Simulation summary

At the WC level, Ta2TiCN2 (P-6m2) shows a unit cell volume (Z = 1) of 63.44 Å³.
At the OFR2 level, beta-Sn shows a unit cell volume (4 atoms) of 107.5 Å³ and a volume per atom of 26.89 Å³.
At the vdW-DF-C09 level, L12 VPt₃ shows a unit cell volume (4 atoms) of 58.27 Å³.
According to DFT (r2SCAN), CaZnGa (C2/m) has a unit cell volume (12 atoms) of 248.6 Å³ and a volume per atom of 20.72 Å³.
According to DFT (r2SCAN), SrCoPdAs₂ (I4̄m2) has a unit cell volume (Z = 2) of 196.6 Å³.
At the BEEF-vdW level, ZnLuAlTe₄ (I4̄) shows a unit cell volume of 506.6 Å³ and a number of formula units Z of 2.
At the DFT (r2SCAN) level, CaLaGa (Cmcm) shows a unit cell volume (12 atoms) of 395.8 Å³.
According to MACE-MPA-0+D3(BJ) (machine-learned potential), PbBi₂HfO₆ (R3) has a unit cell volume (hexagonal axes, 30 atoms) of 471.2 Å³.
According to r²SCAN+rVV10, Ba₅InBr₅ (C2/m) has a unit cell volume (22 atoms) of 925.8 Å³ and a volume per atom of 42.08 Å³.
At the DFT (r2SCAN) level, Li4RhBeH4 (P4mm) shows a unit cell volume of 338.0 Å³, a number of atoms in the cell of 40 and a volume per atom of 8.450 Å³.
At the r²SCAN+D3 level, ZrGeTe₄ (Cmc2₁) shows a unit cell volume of 716.6 Å³ and a number of atoms in the cell of 24.
According to PET-OMat-S (machine-learned potential), AuNiS₂ (P2/c) has a unit cell volume (Z = 2) of 138.9 Å³.